- Hf3Tc2In [P4/mmm, no. 123]: DFT-r2SCAN net magnetic moment 0.00 μB/formula unit
- In2ZrBr6 [Fm-3m, no. 225]: r2SCAN+rVV10 total spin moment per formula unit 0.00 μB
- Ca7PbSn4Se16 [C2/m, no. 12]: HSEsol net moment 0.00 μB/formula unit
- Co4Sc3GaCr4O16 [P2]: DFT-r2SCAN net moment per formula unit 0.00 μB
- Ag4Ir4O13 [F-43m, no. 216]: DFT-r2SCAN (remark: the magnetic order is undecided) net magnetic moment 0.2 μB/formula unit
- Fe5Al2C3 [R-3m, no. 166]: DFT-r2SCAN (remark: another spin order may be lower) magnetic moment 6.91 μB per formula unit
- Be5Ge2N6 [P21212]: DFT-HSE06 net magnetic moment per formula unit 0.00 μB
- nisbite (nickel diantimonide): DFT-r2SCAN total spin moment per formula unit 0.00 μB
- MnFeNi2 [R3m]: DFT-r2SCAN (remark: another spin order may be lower) net moment per formula unit 7.77 μB
- CsLuF4 [P21/c]: DFT-r2SCAN magnetic moment per formula unit 0.00 μB
- NaSrZn2H2 [R3m, no. 160]: DFT-r2SCAN total magnetic moment 0.00 μB per formula unit
- Ba5PN5 [C2/m]: DFT-r2SCAN magnetic moment 0.01 μB/formula unit
- FeNiB2 [Amm2]: DFT (LDA) net magnetic moment 0.43 μB/formula unit
- (VO)2(PO4)2·H2O [P-1, no. 2]: r2SCAN+U+rVV10 magnetic moment per formula unit 0.00 μB
- Sc2CoNi2 [Immm, no. 71]: DFT-r2SCAN net magnetic moment per formula unit 0.00 μB
- CsK2MnS4 [I-42m, no. 121]: DFT-PBEsol (remark: another spin order may be lower) total spin moment 2.0 μB per formula unit
- Co5Ni2Pt5 [P4/mmm]: DFT-r2SCAN total spin moment per formula unit 13.59 μB
- Tl2MnF4 [I4/mmm, no. 139]: WC (remark: other calculations of this phase find no net moment) net magnetic moment 5.00 μB per formula unit
- TiGeO4 [P2/c, no. 13]: DFT-r2SCAN magnetic moment 0.00 μB/formula unit
- RuBiO3 [Pm-3m]: DFT (LDA) (remark: another spin order may be lower) magnetic moment 0.78 μB per formula unit
- CoTa3(PO4)6 [P1, no. 1]: r2SCAN+U total magnetic moment per formula unit 4.00 μB
- OsZn2H6 [R-3, no. 148]: DFT-r2SCAN magnetic moment 0.00 μB per formula unit
- Fe2ZrGe2 [I4/mmm, no. 139]: AM05 (remark: other calculations of this phase find no net moment) magnetic moment 1.92 μB per formula unit
- MnNi2 [C2/m, no. 12]: DFT-PBEsol total magnetic moment 4.09 μB/formula unit
- Mn6InZnN2 [P4/mmm, no. 123]: DFT-PBEsol (remark: another spin order may be lower) magnetic moment 6.87 μB per formula unit
- Tl2CdSnTe4 [I-42m, no. 121]: DFT-r2SCAN net magnetic moment per formula unit 0.00 μB
- Zn2NiO3 [P-3m1, no. 164]: DFT-HSE06 (remark: other calculations of this phase find no net moment) net moment 2.00 μB per formula unit
- ZnBe3Se4 [P63mc]: DFT-r2SCAN net moment 0.00 μB per formula unit
- SmAuGe [Cmc2_1, no. 36]: DFT-HSE06 total magnetic moment 0.00 μB/formula unit
- MnFe2P6 [Pnnm, no. 58]: DFT-PBE total magnetic moment per formula unit 1.00 μB
- NiCuZnGa [F-43m, no. 216]: DFT-r2SCAN magnetic moment 0.00 μB per formula unit
- Y3AuO6 [C2/m, no. 12]: DFT-r2SCAN total magnetic moment 0.00 μB/formula unit